| Compound | Symmetry | System | Functional | Remark | Result | measured |
|---|---|---|---|---|---|---|
| 1T-PtS₂ | P3̄m1 | - | M06-SX | - | calculated smallest valence-to-conduction band gap at the same k-point 1.853 eV | - |
| TlHSe | I4mm | on the lattice of CsHSe | HSEsol | - | calculated smallest valence-to-conduction band gap at the same k-point 2.522 eV | - |
| ordered RbCuTe₀.₅Se₀.₅ | Amm2 | - | PBEsol | - | calculated smallest valence-to-conduction band gap at the same k-point 1.376 eV | - |
| TiRuTe | F4̄3m | - | evGW0@r2SCAN | - | calculated smallest valence-to-conduction band gap at the same k-point 1.329 eV | - |
| Rb₂ZrCl₆ | R3̄ | +3.6% biaxial strain in the (11-20) plane, other dimensions held | HSE06+D3(BJ) | doubtful: a control may not isolate what it is meant to, or may not be quite as described | calculated smallest valence-to-conduction band gap at the same k-point 4.917 eV; total energy per atom referenced to zero strain 7.705 meV/atom; direction-averaged in-plane stress σ_ip (positive for tension) 1.096 GPa | - |
| MgCd2Hg2S5 | Imm2 | - | HSEsol | - | calculated smallest valence-to-conduction band gap at the same k-point 1.417 eV; harmonic average of the effective mass of holes over crystal directions 0.386 m_e | - |
| Zn₃WN₄ | I4̄2m | - | HSEsol | - | calculated smallest valence-to-conduction band gap at the same k-point 3.408 eV | - |
| C₅H₄N₂O₃S₂ | P1̄ | at 2 GPa | rev-vdW-DF2 | - | calculated smallest valence-to-conduction band gap at the same k-point 2.263 eV | - |
| TlYTe2 | R3m | on the lattice of TlBiTe2 | HISS | - | calculated smallest valence-to-conduction band gap at the same k-point 2.574 eV | - |
| K₂AgAuO₂ | C2/m | - | DSH | - | calculated smallest valence-to-conduction band gap at the same k-point 4.057 eV | - |
| Ag₂ZnSiTe₄ | I4̄2m | - | BLYP | - | calculated smallest valence-to-conduction band gap at the same k-point 0.146 eV | - |
| palmierite-type Sr₃V₂O₈ | - | +1.5% biaxial strain in the (0001) plane | LDA | - | calculated smallest valence-to-conduction band gap at the same k-point 3.826 eV | unstrained Sr3V2O8 (rhombohedral, R-3m): optical gap = 3.85 eV (fundamental absorption boundary, optical absorption) |